{"formula": "CuPt-ordered InGaP2", "case": "V_{Ga} center, at the allowed chemical potentials that minimize its formation energy", "xc": "r²SCAN with HSE06 band edges", "formation energy (charge +1, Fermi level at VBM) [eV]": 1.95, "formation energy (charge 0, Fermi level at VBM) [eV]": 2.76, "formation energy (charge -2, Fermi level at VBM) [eV]": 4.81, "formation energy (charge -3, Fermi level at VBM) [eV]": 5.61}
{"formula": "half-Heusler ScNiBi", "sg": "F-43m", "case": "Sc vacancy, in the growth that favours it most", "xc": "r²SCAN with HSE06 band edges", "formation energy (charge 0, Fermi level at VBM) [eV]": 0.94, "formation energy (charge -1, Fermi level at VBM) [eV]": 0.96, "formation energy (charge -2, Fermi level at VBM) [eV]": 1.01, "formation energy (charge -3, Fermi level at VBM) [eV]": 1.14}
{"formula": "rhombohedral RbPt2S3", "sg": "R-3m", "case": "H_{i} center, at the allowed chemical potentials that minimize its formation energy", "xc": "r²SCAN with HSE06 band edges", "formation energy (charge +1, Fermi level at VBM) [eV]": 0.30, "formation energy (charge 0, Fermi level at VBM) [eV]": 1.43, "formation energy (charge -1, Fermi level at VBM) [eV]": 3.12}
{"formula": "monoclinic NdEr3S6", "sg": "P2_1/m", "case": "Nd_{Er} center, Wyckoff position 2e (0.68, 0.25, 0.0), at the chemical potential limit most favorable to the defect", "xc": "r²SCAN with HSE06 band edges", "formation energy (charge +2, Fermi level at VBM) [eV]": 0.54, "formation energy (charge 0, Fermi level at VBM) [eV]": -0.02}
{"formula": "monoclinic ZnAu2F8", "sg": "P2_1/c", "case": "Li_{Zn} center, at the allowed chemical potentials that minimize its formation energy", "xc": "r²SCAN with HSE06 band edges", "remark": "further charges may be stable", "formation energy (charge 0, Fermi level at VBM) [eV]": 0.88, "formation energy (charge -1, Fermi level at VBM) [eV]": 2.37}
{"formula": "tetragonal MgSb2O4", "sg": "P4_2/mbc", "case": "N_{O} center, at (0.18, 0.68, 0.25), Wyckoff 8g, synthesis conditions most conducive to this defect", "xc": "r²SCAN with HSE06 band edges", "formation energy (charge +2, Fermi level at VBM) [eV]": 2.64, "formation energy (charge 0, Fermi level at VBM) [eV]": 2.89, "formation energy (charge -1, Fermi level at VBM) [eV]": 4.24}
{"formula": "orthorhombic Na3AgO2", "sg": "Ibam", "case": "O_{i} center, at the allowed chemical potentials that minimize its formation energy", "xc": "r²SCAN with HSE06 band edges", "remark": "further charges may be stable", "formation energy (charge 0, Fermi level at VBM) [eV]": 1.69, "formation energy (charge -1, Fermi level at VBM) [eV]": 2.63, "formation energy (charge -2, Fermi level at VBM) [eV]": 5.11}
{"formula": "monoclinic Sr2SiS4", "sg": "P2_1/m", "case": "V_{Si} center, at the allowed chemical potentials that minimize its formation energy", "xc": "r²SCAN with HSE06 band edges", "remark": "further charges may be stable; By its imaginary polar vibration the perfect crystal would distort at 0 K, and these numbers are for the undistorted form", "formation energy (charge -4, Fermi level at VBM) [eV]": 9.73}